Calculated properties

PBEsol run on GaMg2Zr2 (I4/mmm, #139) finished: volume of the unit cell = 204.5 Å³, number of atoms in the cell = 10
HSEsol run on MgZnSn2As4 (I-4) finished: volume of the unit cell = 413.8 Å³, number of formula units Z = 2, volume per atom = 25.86 Å³
r2SCAN+D3(BJ) run on ClHK2O (P2_1/m, #11) finished: volume of the unit cell (10 atoms) = 203.6 Å³, volume per atom = 20.36 Å³
PBE run on H2Nb2Ru (I4/mmm, #139) finished: volume of the unit cell = 107.6 Å³, number of atoms in the cell = 10